Simulation summary

1. tetragonal Ag2GeMgTe4 (I-4): PBEsol conventional cell volume (Z = 2) 494.4 Å³, volume per atom 30.90 Å³
2. CrGe2LiO6 pyroxene: MS2 conventional cell volume (Z = 4) 433.6 Å³